Simulation summary

Task: estimate the r2SCAN meta-GGA result for BaF9Mg2Rb3 in P-3m1, No. 164.
Answer: electron density of states mass 0.60 m_e, effective density of conduction states at 300 K 1.2e+19 per cm³, distance to the next conduction band 1.26 eV, hole mass 13 m_e, hole density of states mass 19 m_e and effective density of valence states at 300 K 2.1e+21 per cm³

Q: What does r2SCAN meta-GGA give for GaNiZn2 in P63/mmc, No. 194?
A: The interband ε2 (0.5 eV) is 20, the interband ε2 (0.75 eV) is 8.4, the interband ε2 (1 eV) is 8.4, the interband ε2 (1.25 eV) is 11, the interband ε2 (1.5 eV) is 13 and the interband ε2 (2 eV) is 21.

Task: estimate the r2SCAN meta-GGA result for La6As2SbBi3 in C2/m (at 6 GPa).
Answer: volume 31.3 Å³ per atom

Q: What does r2SCAN with spin–orbit coupling give for n-type conduction in InO9P3 in Cc, No. 9?
A: The Seebeck coefficient at 300 K (doping 1e+18 per cm³) is -426 μV/K, the Seebeck coefficient at 300 K (doping 1e+19 per cm³) is -234 μV/K and the Seebeck coefficient at 300 K (doping 1e+20 per cm³) is -80 μV/K.